When Ti₂Sr₂O₅ (No. 9) is calculated with r²SCAN+U, the hole effective mass m_h* at 14° to the [101̄] axis is 3.7 m₀, the b-axis hole effective mass is 7.0 m₀ and the valence-band hole effective mass at an angle of 29° to the reciprocal axis c* is 10 m₀.
When IrAuF₆ (No. 2) is calculated with r²SCAN+rVV10, the average Bader charge of Au is 1.20 e, the average Bader charge of Ir is 2.23 e and the average Bader charge of F is -0.57 e.
We ran PBEsol on Ag₂PbS₂ (No. 164) and found that its ΔE_f is -0.23 eV atom⁻¹.
We ran r2SCAN on Au₂Sr₃Ge₄ (No. 12) and found that its G is 34.6 GPa, its Young's modulus is 86.7 GPa, its Poisson ratio (ν) is 0.25, its crystal density is 6.89 g/cm^3, its bulk modulus is 55.4 GPa and its universal anisotropy index A^U is 0.38.